{"formula": "Rb2HgNiCl6", "sg": "I4/mmm", "xc": "HSE06", "cell volume V [Å³]": 536.4, "number of atoms in the cell": 20, "volume per atom [Å³]": 26.82}
{"formula": "Y2In4O9", "sg": "P63cm", "xc": "r²SCAN", "cell volume V [Å³]": 412.5, "number of formula units Z": 2}
{"formula": "V2WB6", "sg": "R-3m", "xc": "rSCAN", "cell volume V (hexagonal axes, Z = 3) [Å³]": 218.9, "volume per atom [Å³]": 8.107}
{"formula": "MnIr7", "sg": "I4/mmm", "xc": "PBEsol", "cell volume V (Z = 2) [Å³]": 220.7}
{"formula": "La2W3O12", "sg": "C2/c", "xc": "r²SCAN", "cell volume V [Å³]": 1035, "number of atoms in the cell": 68, "volume per atom [Å³]": 15.22}
{"formula": "Pb3Hg2Se5", "sg": "C2/m", "xc": "r²SCAN", "cell volume V (20 atoms) [Å³]": 542.9}
{"formula": "Ba8Zr3Ta4O24", "sg": "P-3m1", "xc": "r²SCAN", "cell volume V (39 atoms) [Å³]": 568.2}
{"formula": "cubic K2TeCl6", "xc": "r²SCAN", "cell volume V [Å³]": 1053, "number of atoms in the cell": 36}
{"formula": "Au2O3", "sg": "Fdd2", "xc": "MACE-MPA-0 (machine-learned potential)", "cell volume V [Å³]": 565.7, "number of formula units Z": 8}
{"formula": "Mo4GaB4", "sg": "P-4m2", "xc": "r²SCAN", "cell volume V (18 atoms) [Å³]": 193.0, "volume per atom [Å³]": 10.72}
{"formula": "Re3Pt12Cu", "sg": "P4/mmm", "xc": "SevenNet-0 (machine-learned potential)", "cell volume V [Å³]": 242.9, "number of formula units Z": 1}
{"formula": "Mg4CrZn5Sn6As16", "sg": "P-4", "xc": "r2SCAN+rVV10", "cell volume V [Å³]": 809.6, "number of formula units Z": 1, "volume per atom [Å³]": 25.30}
{"formula": "Mg2PBr", "sg": "R3m", "xc": "r2SCAN+rVV10", "cell volume V (hexagonal axes, Z = 3) [Å³]": 321.9}
{"formula": "AgIn2PSe2", "sg": "I-4m2", "xc": "vdW-DF-cx", "cell volume V [Å³]": 331.6, "number of atoms in the cell": 12}
{"formula": "Cu2BrCl", "sg": "P-4m2", "xc": "GFN1-xTB (tight binding)", "cell volume V [Å³]": 90.31, "number of atoms in the cell": 4, "volume per atom [Å³]": 22.58}
{"formula": "BaLaAgO4", "sg": "I4mm", "xc": "r²SCAN", "cell volume V (Z = 2) [Å³]": 217.5}